Simulation summary

NiAu, (001) film, about 14 Å thick, with Pd for the outermost Au by PBEsol+DMFT -> Sommerfeld coefficient γ 35.42 mJ/(mol K²)